[HSE] In2GaP2As (space group Cm): volume of the unit cell = 296.0 Å³, number of atoms in the cell = 12